DFT results

Formula  Symmetry  Case  Functional  Result
monoclinic Al₂PN (010) surface  #8  15.6 Å slab  r²SCAN  mean distance to the closest neighbouring atom 1.989 Å; distance between the top and bottom atomic planes of the slab 14.97 Å; shortest nearest-neighbor distance 1.790 Å
SiO2  P212121  +2% biaxial strain in the (010) plane, other dimensions held  r²SCAN  mean distance to the closest neighbouring atom 1.612 Å; shortest bond length from Si to its first coordination sphere 1.611 Å; longest Si bond length in the first coordination shell 1.613 Å
monoclinic Na₃ErCl₆ (010) surface  #14  3.6 Å slab  GGA-PBEsol  mean distance to the closest neighbouring atom 2.556 Å; distance between the top and bottom atomic planes of the slab 2.779 Å; shortest nearest-neighbor distance 2.507 Å
orthorhombic K₄Au₂PBi  #38  +2% uniaxial deformation along [100], cell otherwise fixed  HSE06  mean distance to the closest neighbouring atom 2.950 Å; shortest bond length from K to its first coordination sphere 3.416 Å; longest K bond length in the first coordination shell 4.196 Å